First-principles data

compound  space group  method  result
Mg$_2$HfPt$_3$  P$\bar{3}$m1  r2SCAN  unit cell volume (12 atoms) 199.6 Å³; volume per atom 16.64 Å³
Cd2SbAsS4Br2  Cm  LDA  unit cell volume 450.2 Å³; number of formula units Z 2; volume per atom 22.51 Å³
Ta$_2$AlB  P6$_3$/mmc  HSE06  unit cell volume (Z = 2) 120.1 Å³
Co$_6$Al$_5$Si  Cmmm  SevenNet-l3i5 (machine-learned potential)  unit cell volume 274.8 Å³; number of atoms in the cell 24
Ca3PI3  I4132  r2SCAN  unit cell volume (Z = 8) 1897 Å³; volume per atom 33.88 Å³
MgBeSi$_2$P$_4$  I$\bar{4}$  HSE06  unit cell volume (16 atoms) 297.8 Å³
Zr3NbO  Pm-3m  r2SCAN  unit cell volume 90.35 Å³; number of formula units Z 1
CdZn$_4$Se$_5$  R3m  HSE06  unit cell volume (hexagonal axes) 727.9 Å³; number of formula units Z 3